{"formula": "MnReAu2Ga4", "sg": "C2/m", "xc": "r2SCAN", "remark": "doubtful: it includes the strain energy of another functional's geometry", "alloy formation enthalpy from the Pmma parent compounds MnAuGa₂ and ReAuGa₂ [meV/atom]": -56.99}